Calculated properties

According to r²SCAN+rVV10, harmonic, Zn4TeSe3 in R3m has a minimum r2SCAN phonon frequency at cell-doubling zone-boundary points (negative if imaginary) of 24 cm⁻¹, a r2SCAN frequency of the highest-lying Γ phonon before the LO-TO correction of 239 cm⁻¹, a lowest optical phonon frequency ω_opt(Γ) in r2SCAN (< 0 if imaginary) of 38 cm⁻¹, a phonon DOS centroid (r2SCAN) of 148 cm⁻¹, a r2SCAN-calculated energy of zero-point motion of 27.5 meV/atom and an upper edge divided by lower edge of the lowest-frequency gap in the r2SCAN phonon spectrum (set to 1 without a gap) of 1.